Simulation summary

formula & space group & system & theory & lowest zone-center optical phonon frequency (negative if imaginary) [cm-1] & isotropically averaged linear thermal expansion coefficient (TEC) at 300 K [×10⁻⁶ K⁻¹] & average Grüneisen parameter at 300 K & heat capacity at constant pressure (300 K) [J/(mol K)] & absolute entropy at 298.15 K [J/(mol K)] & lab value \\
\hline
chalcopyrite CuGaSe2 & I-42d & pressure: 1 GPa & PBEsol & 62.33 & 6.909 & 0.843 & 94.68 & 143.76 & CuGaSe2 (chalcopyrite, I-42d) at ambient pressure: linear thermal expansion coefficient 5 10⁻⁶/K (along c) \\